First-principles data

compound, symmetry, method, "orbital moments (spins along c, V) [μB]", "orbital moments (spins along a, V) [μB]"
VFeRh2, I4/mmm, r2SCAN+SOC, -0.008, -0.007